Computed values

Task: estimate the DFT (r2SCAN) result for CsK4GaO4 (Pbca).
Answer: m_e*[100] 0.41 mₑ, electron effective mass along c 0.43 mₑ and electron effective mass along [010] 0.45 mₑ

Task: estimate the DFT (r2SCAN) result for MnSc2Se4 (C2/m).
Answer: √⟨u_a²⟩ of Mn at 298 K 0.108 Å, root-mean-square displacement of manganese atoms along b at 298 K 0.120 Å, Mn c-axis RMS displacement at 298 K 0.120 Å, √⟨u_a²⟩ of Sc at 298 K 0.095 Å, root-mean-square displacement of scandium atoms along b at 298 K 0.089 Å and Sc c-axis RMS displacement at 298 K 0.089 Å